DFT results

Mg6RhIn2 [P-62m] | DFT (r2SCAN) | formation energy: -0.3 eV atom⁻¹